## Cu2MnIn (space group Fm-3m), (100) surface, ending in half a plane of Cu over MnIn
r2SCAN results
WF: 4.42 eV

## Rh₂Ba (space group Fd3̄m), (1 0 0) slab
r2SCAN results
surface energy σ: 0.99 J/m2